Calculations on RbAcAu2Sb2 [P-3m1] with r2SCAN+rVV10 yield an E above hull of 0.0 meV per atom, a cohesive energy of 3.83 eV atom⁻¹, an electronic density of states at the Fermi level N(EF) of 0.15 per eV per atom, a γ_bare of 2.10 mJ/(mol K²), a D_calc of 8.49 g/cm3 and an energy of formation including the spin-orbit interaction of -0.851 eV atom⁻¹.

Calculations on B11 AgTi (+1.6% strain applied along the [110] axis) with PBEsol+DMFT yield a Sommerfeld coefficient of 1.784 mJ/(mol K²).

With r2SCAN meta-GGA, we obtain for Lu4O9Sr3 [R3, No. 146] a vibrational entropy S_vib at T = 50 K of 37 J/(mol K), a vibrational entropy S_vib at T = 100 K of 122 J/(mol K), a vibrational entropy S_vib at T = 200 K of 282 J/(mol K), a vibrational entropy S_vib at T = 298 K of 406 J/(mol K), a vibrational entropy S_vib at T = 600 K of 659 J/(mol K) and a vibrational entropy S_vib at T = 1000 K of 858 J/(mol K).

Calculations on Ni9VZn2 [P4/mmm, No. 123] with r2SCAN meta-GGA yield an E above hull of 6 meV per atom, a cohesive energy of 4.30 eV atom⁻¹, an electronic density of states at the Fermi level N(EF) of 0.55 per eV per atom, a γ_bare of 15.6 mJ/(mol K²) and a D_calc of 8.98 g/cm3.

With PBEsol+DMFT at 600 K with a fixed double counting, we obtain for Ga2Mn9SiTi6 [P-3m1, No. 164] (double counting: fixed, bands: pbesol, kelvin: 600) a proportion of states on the magnetic ions at the poorer edge of the DMFT band gap, defined as 0 if the gap is absent or set by a broad band of 0.00 % and an electronic heat capacity coefficient by DMFT of 104 mJ/(mol K²).

With r2SCAN+rVV10, we obtain for amorphous Si71La21B8 oxynitride with 67% N (remark: a learned potential made the glass) a S_vib(300 K) of 1.68 k_B per atom and a ZPE of 100 meV per atom.

With r2SCAN meta-GGA, we obtain for Y4RuAu3 [P4/mmm] an E above hull of 30 meV per atom, a cohesive energy of 4.91 eV atom⁻¹, an electronic density of states at the Fermi level N(EF) of 0.59 per eV per atom, a γ_bare of 11.12 mJ/(mol K²), a D_calc of 9.83 g/cm3 and an energy of formation including the spin-orbit interaction of -0.806 eV atom⁻¹.

With r2SCAN meta-GGA, we obtain for Ag4PdSn [C2/m, No. 12] an E above hull of 98 meV per atom, a cohesive energy of 3.21 eV atom⁻¹, an electronic density of states at the Fermi level N(EF) of 0.32 per eV per atom, a γ_bare of 4.50 mJ/(mol K²), a D_calc of 10.28 g/cm3 and an energy of formation including the spin-orbit interaction of -0.067 eV atom⁻¹.

Calculations on BGaN2 [P-4m2, No. 115] with PET-OMAD-S (machine-learned potential) yield a mean coefficient of linear thermal expansion at T = 300 K of 3.627 ×10⁻⁶ K⁻¹, a Grüneisen parameter at 300 K of 0.990, a Cp(300 K) of 57.08 J/(mol K) and a S(298.15 K) of 40.80 J/(mol K).

Calculations on NScZr3 [Pm-3m, No. 221] with PET-OMAD-S (machine-learned potential) yield a lowest ω_opt(Γ) (< 0 if imaginary) of 164.1 1/cm, a mean coefficient of linear thermal expansion at T = 300 K of 6.918 ×10⁻⁶ K⁻¹, a Grüneisen parameter at 300 K of 1.269, a Cp(300 K) of 111.90 J/(mol K) and a S(298.15 K) of 146.10 J/(mol K).

With PBEsol+DMFT, we obtain for RuSn2 [I4/mcm] a Sommerfeld coefficient of 5.283 mJ/(mol K²).

With PBEsol+DMFT, we obtain for AlIrRhZn [F-43m, No. 216] (-2.4% (110) biaxial strain) a Sommerfeld coefficient of 2.340 mJ/(mol K²).